First-principles data

| Compound | Symmetry | Functional | Result |
|---|---|---|---|
| NaIn2UBr8 | P2/m | r2SCAN+rVV10 | size of the spin moment per uranium atom with spin-orbit interaction included 2.22 Bohr magnetons |
| MnPtAuZn | I-4m2 | r2SCAN | size of the spin moment per manganese atom with spin-orbit interaction included 4.09 Bohr magnetons |
| Cs3Rb2IrO6 | C2/m | r2SCAN | size of the spin moment per iridium atom with spin-orbit interaction included 0.70 Bohr magnetons; net μ_spin (SOC) 1.84 μB per formula unit |
| Cs2Ba2PuO6 | C2/m | r2SCAN+U | size of the spin moment per plutonium atom with spin-orbit interaction included 1.99 Bohr magnetons; net μ_spin (SOC) 1.88 μB per formula unit |
| EuZnSn | Pnma | r2SCAN | size of the spin moment per europium atom with spin-orbit interaction included 6.82 Bohr magnetons; net μ_spin (SOC) 7.04 μB per formula unit |
| GdPdPtIn | P63mc | r2SCAN | size of the spin moment per gadolinium atom with spin-orbit interaction included 7.07 Bohr magnetons; net μ_spin (SOC) 7.33 μB per formula unit |
| Ba3CeU2O9 | P3m1 | r2SCAN+U | size of the spin moment per cerium atom with spin-orbit interaction included 0.91 Bohr magnetons; net μ_spin (SOC) 1.86 μB per formula unit |
| Pb2AuUS5 | Cmc21 | r2SCAN+rVV10 | size of the spin moment per uranium atom with spin-orbit interaction included 1.10 Bohr magnetons |
| Na3Mn2NpS6 | C2/m | r2SCAN | size of the spin moment per manganese atom with spin-orbit interaction included 4.13 Bohr magnetons; size of the spin moment per neptunium atom with spin-orbit interaction included 2.79 Bohr magnetons; net μ_spin (SOC) 11.87 μB per formula unit |
| gadolinium tantalate | Cmc21 | r2SCAN | size of the spin moment per gadolinium atom with spin-orbit interaction included 6.82 Bohr magnetons |
| Li3Pu2Br8 | P-1 | r2SCAN+rVV10 | size of the spin moment per plutonium atom with spin-orbit interaction included 5.01 Bohr magnetons; net μ_spin (SOC) 10.72 μB per formula unit |
| Ba2SrY2Cu2PtO10 | C2/m | r2SCAN | size of the spin moment per copper atom with spin-orbit interaction included 0.62 Bohr magnetons |